Calculated properties

At the r2SCAN+rVV10 level, scandium(III) sulfide (Sc₂S₃) (Fddd) shows an E_f of -2.30 eV atom⁻¹. In the lab, Sc2S3 (Fddd) shows a formation enthalpy of -1171.5 kJ/mol (298 K).
According to PET-MAD-S 1.6 (machine-learned potential), SrZrF6 (R-3) has an E_f of -4.13 eV atom⁻¹.
At the HSE06 level, Ca₂YO₃ (P3̄m1) shows an E_f of -2.92 eV atom⁻¹.
According to r2SCAN+rVV10, PbSn₂As₂ (R3̄m) has an E_f of -0.10 eV atom⁻¹.
At the r2SCAN level, RhPS (P213) shows an E_f of -0.85 eV atom⁻¹.
According to r2SCAN, NiPd3Cu12 (P4/mmm) has an E_f of -0.06 eV atom⁻¹.
At the PBEsol level, Sr₂IrPt₃In₄ (P4̄m2) shows an E_f of -0.55 eV atom⁻¹.
At the r2SCAN+rVV10, corrected for spin-orbit coupling level, jamesonite Pb₄FeSb₆S₁₄ shows an E_f of -0.41 eV atom⁻¹.
According to r2SCAN+rVV10, La₃AuN (P4/mbm) has an E_f of -0.99 eV atom⁻¹.
According to MS0, HfSn₂SiO₈ (Cmm2) (remark: doubtful: it includes the strain energy of another functional's geometry) has an E_f of -2.46 eV atom⁻¹.
According to r2SCAN+rVV10, Ba₄P (Fdd2) has an E_f of -0.59 eV atom⁻¹.
At the r2SCAN level, Y2ZrZn3 (P-3m1) shows an E_f of -0.32 eV atom⁻¹.
According to B3LYP, Na₃WO₄Cl (P4/nmm) has an E_f of -2.31 eV atom⁻¹.
At the r2SCAN+U level, MgNi₄O₅(O₂)₂ (P2/c) shows an E_f of -0.93 eV atom⁻¹.
At the r2SCAN level, Ca2AgTeO6 (P1) shows an E_f of -1.87 eV atom⁻¹.
According to r2SCAN, BaSrCe₂O₆ (P2₁/m) has an E_f of -3.42 eV atom⁻¹.